Calculated properties

## amorphous Si79Al21 oxynitride with 70% N
r²SCAN+rVV10 results
remark: a learned potential made the glass
electronic contribution to the dielectric constant: 3.58
zero-frequency dielectric constant: 7.70

## Lu3BiMo2O12 [P2/c], (100) surface
r²SCAN+U results
surface energy σ: 0.58 J/m^2